Simulation summary

compound; space group; functional; result
monoclinic Bi2CuO4; P21/c; r2SCAN; "unit cell volume 207.6 Å³; number of atoms in the cell 14"
monoclinic Na2RuTaO6; P21/c; r2SCAN; unit-cell volume (20 atoms) 223.6 Å³
monoclinic MgPb2SnS4; P2/m; LC-ωPBE; "unit cell volume 189.0 Å³; number of atoms in the cell 8; volume per atom 23.63 Å³"
orthorhombic Eu2CuAu3Sn4; C222; PET-OMat-S (machine-learned potential); "volume of the unit cell (20 atoms) 497.3 Å³; volume per atom 24.87 Å³"
monoclinic YAl7N8; Cm; r2SCAN; "unit cell volume (Z = 2) 360.3 Å³; volume per atom 11.26 Å³"
tetragonal Cs2TlNiBr3Cl3; I4/mmm; r2SCAN; cell volume V (Z = 4) 1260 Å³
L11 CuNi; -; revTPSS; conventional cell volume (hexagonal axes, Z = 3) 64.08 Å³
tetragonal CaSn2Cd3O6; P4mm; LDA; "volume of the unit cell (12 atoms) 210.0 Å³; volume per atom 17.50 Å³"
tetragonal AuIn2Sn2; I4/mmm; optB88-vdW; unit-cell volume (10 atoms) 263.8 Å³
AsNO; I212121; r2SCAN; "unit cell volume 178.2 Å³; number of atoms in the cell 12; volume per atom 14.85 Å³"
La5Ag4Cu; P4/mmm; MACE-MPA-0 (machine-learned potential); "cell volume V 273.7 Å³; number of formula units Z 1; volume per atom 27.37 Å³"
tetragonal YIn4N5; I4/m; r2SCAN; "unit-cell volume 261.8 Å³; number of formula units Z 2"
orthorhombic ordered Hf0.5Ti0.5O2; Cmmm; r2SCAN+D3(BJ)-ATM; unit cell volume (12 atoms) 137.0 Å³
tetragonal CsRbCd2P2; P4mm; r2SCAN; "volume of the conventional unit cell 174.1 Å³; number of formula units Z 1"
orthorhombic Tl2GeO3; Cmc21; r2SCAN+rVV10; "cell volume (24 atoms) 426.5 Å³; volume per atom 17.77 Å³"
tetragonal La4Cu8Ge2Sb5P; I-42m; MACE-MPA-0 (machine-learned potential); cell volume V (40 atoms) 823.5 Å³
tetragonal Sr2HfZrO6; P4/mmm; PBEsol; "unit cell volume 139.7 Å³; number of formula units Z 1"
tetragonal ordered ZnSe0.5Te0.5; P-4m2; MACE-MPA-0 (machine-learned potential); "unit cell volume (4 atoms) 107.0 Å³; volume per atom 26.75 Å³"
trigonal In2Ga2PSb3; P3m1; rVV10; "conventional cell volume 251.1 Å³; number of formula units Z 1"
AuIrO2; P63/mmc; SevenNet-l3i5 (machine-learned potential); cell volume (Z = 2) 111.3 Å³
trigonal ordered In0.5Ga0.5Sb; P3m1; PBE+D3(BJ); "unit cell volume 129.2 Å³; number of atoms in the cell 4"
monoclinic Mg3PtBi; P21/m; r2SCAN; "volume of the conventional unit cell 226.6 Å³; number of formula units Z 2"
tetragonal Y2Sb; P4/nmm; r2SCAN; unit cell volume (Z = 2) 169.8 Å³
monoclinic AsCl5; C2/m; HSE06+D3; cell volume V (Z = 6) 1025 Å³